DFT results

According to r2SCAN, BiNpPuO2 [Cmcm, orthorhombic] has a unit cell volume (Z = 4) of 419.2 Å³.
According to PBE+SOC, bcc Nb has a conventional cell volume of 36.63 Å³, a number of atoms in the cell of 2 and a volume per atom of 18.31 Å³.
At the PBE level, Ba2Fe4P3Sb [Amm2, orthorhombic] shows a volume of the unit cell (20 atoms) of 388.4 Å³.
According to r2SCAN, Sc3ZrAs4 [Pm-3m] has a unit cell volume of 162.9 Å³ and a number of formula units Z of 1.
According to PET-OMat-S (machine-learned potential), CaSrZnN2 [I4mm] has a cell volume V (10 atoms) of 180.4 Å³ and a volume per atom of 18.04 Å³.
According to PBE, GaSn [P63/mmc, hexagonal] has a conventional cell volume of 99.65 Å³ and a number of formula units Z of 2.
According to rSCAN, FeGaSi [F-43m, cubic] (remark: doubtful: a missing or small moment may come from starting with too little spin, or none) has a conventional cell volume (12 atoms) of 166.8 Å³.
At the SevenNet-0 (machine-learned potential) level, ScAlB2N4 [Pm, monoclinic] shows a unit-cell volume of 68.52 Å³ and a number of formula units Z of 1.
According to r2SCAN, Zr4Mo4SiGe3 [Pm, monoclinic] has a volume of the conventional unit cell (12 atoms) of 207.7 Å³ and a volume per atom of 17.31 Å³.
According to PET-OMAD-S+D3(BJ) (machine-learned potential), Cu2SnBr6 [R-3, rhombohedral] has a unit cell volume (hexagonal axes) of 664.0 Å³ and a number of formula units Z of 3.
At the r2SCAN level, MgCdAl4S8 [F-43m, cubic] shows a unit cell volume of 1072 Å³, a number of formula units Z of 4 and a volume per atom of 19.14 Å³.
At the EAM (force field) level, Co2Cu3Al2 [R3m, rhombohedral] shows a unit cell volume (hexagonal axes, 21 atoms) of 271.6 Å³ and a volume per atom of 12.93 Å³.
According to HSE06, Y4Ga2O9 [P21/c, monoclinic] has a volume of the conventional unit cell (Z = 4) of 838.8 Å³ and a volume per atom of 13.98 Å³.
According to rev-vdW-DF2, Nb6InSn [Pm-3] has a volume of the conventional unit cell of 150.8 Å³, a number of formula units Z of 1 and a volume per atom of 18.85 Å³.
According to MACE-MPA-0 (machine-learned potential), In3GaN4 [P63mc, hexagonal] has a cell volume V of 238.3 Å³ and a number of formula units Z of 2.
According to r2SCAN, MoSnS2Te2 [C2] has a unit cell volume of 449.3 Å³ and a number of formula units Z of 2.
According to PBE, Tm2NiSiO6 [P21/c, monoclinic] has a volume of the unit cell of 206.8 Å³ and a number of atoms in the cell of 20.
At the PBE level, Na3LiBrCl3 [R3m, rhombohedral] shows a cell volume (hexagonal axes) of 698.3 Å³ and a number of atoms in the cell of 24.
At the EAM (force field) level, Ta8Au [I4/mmm, tetragonal] shows a cell volume of 327.6 Å³ and a number of formula units Z of 2.
At the MACE-MPA-0 (machine-learned potential) level, SnSi5 [P-6m2] shows a cell volume (12 atoms) of 273.5 Å³.
At the SevenNet-l3i5+D3(BJ) (machine-learned potential) level, MgV2O2F8 [C2/m] shows a cell volume V of 383.0 Å³, a number of atoms in the cell of 26 and a volume per atom of 14.73 Å³.
According to r2SCAN, NiPdTe [P4/nmm, tetragonal] has a unit-cell volume (6 atoms) of 101.4 Å³ and a volume per atom of 16.90 Å³.
At the r2SCAN level, LuAuGe [P63mc] shows a unit cell volume (Z = 2) of 119.6 Å³.
According to r2SCAN, Sc2PdAuGa4 [Amm2, orthorhombic] has a volume of the conventional unit cell of 274.4 Å³ and a number of atoms in the cell of 16.